Compound	Symmetry	Case	Method	Remark	Tr(κ_ph)/3 at room temperature from the phonon Boltzmann equation at the r2SCAN+U level, with one atomic species assigned a different mass [W/(m K)]	κ_L along the highest-κ_L direction with one element's mass modified (BTE, r²SCAN+U, 300 K) [W/(m K)]	κ_lat along the lowest-conductivity axis (T = 300 K, BTE, r²SCAN+U, mass of one atomic species changed) [W/(m K)]	r²SCAN+U Boltzmann-transport phonon thermal conductivity anisotropy factor (maximum/minimum) at room temperature with one element's atomic mass altered	Isotopically pure κ_lat at room temperature (orientational average, phonon BTE, r²SCAN+U, mass substitution on one element) [W/(m K)]	a-axis lattice thermal conductivity at room temperature (BTE, r2SCAN+U, atomic mass of one element modified) [W/(m K)]
Ni2GeO4	Fd-3m	temperature: 300, mass of: Ge, mass: 28.1	Boltzmann equation in r²SCAN+U, with Ge's mass set to 28.1	without scattering by spins	33.81	33.81	33.81	1.00	34.76	33.81
MgMo2O4	Fd-3m	temperature: 300, mass of: Mg, mass: 91.2	Boltzmann equation in r²SCAN+U, with Mg's mass set to 91.2	without scattering by spins	17.11	18.34	16.49	1.11	18.06	16.49